DFT results

Sr(BrO₃)₂ (#9) by r2SCAN meta-GGA → number of 4p electrons per bromine atom in filled states 2.4, mean energy of the filled bromine 4p states measured from the valence band edge -5.75 eV, number of 2p electrons per oxygen atom in filled states 4.8, mean energy of the filled oxygen 2p states measured from the valence band edge -1.95 eV
zirconium tin germanide ZrSnGe (#63) by r2SCAN meta-GGA → number of 4d electrons per zirconium atom in filled states 3.2, occupied Zr 4d band center relative to the Fermi level -2.61 eV, number of 5s electrons per tin atom in filled states 1.3, occupied Sn 5s band center relative to the Fermi level -8.24 eV, number of 5p electrons per tin atom in filled states 2.7, occupied Sn 5p band center relative to the Fermi level -4.03 eV